Simulation summary

Calculations on CsHfBr3 [P63/mmc] with PET-OMat-S (machine-learned potential) yield a cell volume (10 atoms) of 346.9 Å³.

Calculations on Ba8Ag2Ga intermetallic [Cm, monoclinic] with DFT (r2SCAN) yield a cell volume V of 1098 Å³ and a number of formula units Z of 2.